Calculated properties

BaZn2AlSi [I4mm] | r²SCAN | field gradient Vzz (Si) 0.59 ×10²¹ V/m² | field gradient's asymmetry (Si) 0.00